First-principles data

AlY₂ScN₄ (Cmmm) by LDA → minimum optical phonon frequency ω_min at the Γ point (imaginary modes negative) -223.6 1/cm
cubic SrF₂ (Fm3̄m) by PBEsol → average electron effective mass 0.51 m_e
InB₂N₂P (P3m1) by LAK → E_form -0.13 eV/atom
ZrHf₂S₃Se₃ (P3m1), Sb on the Se site (Sb_Se) (site 3 of 3), 1-in-12 replacement by PBE (remark: doubtful: the moment doesn't fit the electron count, so bands are partly filled on this k-mesh) → net μ_spin per cell 0.555 μB, maximum atom-resolved spin moment 0.275 μB
AlGaP2 (P-4m2) by PBEsol → E_form -0.49 eV/atom
RhCuO₂ (R3̄m) by LDA → magnetic moment 0.00 μB/atom
In2BP3 (I-4m2) by PBE+D3 → minimum optical phonon frequency ω_min at the Γ point (imaginary modes negative) 50.11 1/cm
Zn(HCO2)(OH) (Cc), gap: HSE06, wavelength: 589, thickness: 500 by r²SCAN with independent particles and HSE06's gap, where absorption reaches 1 per μm (remark: by direct transitions alone, 0.14 eV above the indirect gap) → absorption onset (α = 1 μm⁻¹) 6.63 eV
gallium-doped Ge–10% Si alloy grown at 800 °C with a dopant concentration of 10^20 cm⁻³ by VASP (PBEsol) → log₁₀ of the hole density in cm⁻³ 20.00, log10 concentration at the solubility limit (at./cm³) 20.87, chemical-potential supersaturation -0.582 eV
β-cristobalite SiO2 (I-42d), +2% uniaxial strain along [001], other dimensions held by PET-OMAD-S+D3(BJ) (machine-learned potential) → energy relative to the unstrained structure 1.515 meV atom⁻¹, uniaxial tensile stress (negative in compression) 1.681 GPa
nordenskiöldine (CaSnB₂O₆) by PBE → ρ_calc 4.03 g/cm³, energy relative to competing phases -16 meV atom⁻¹, E_coh 6.04 eV/atom; vs experimental value: density = 4.22 g/cm³ (nordenskioldine, dolomite type, calculated from cell, X-ray)
Ga₅As₂PS₃ (Pmm2) by HSE06 → calculated lowest direct bandgap 2.06 eV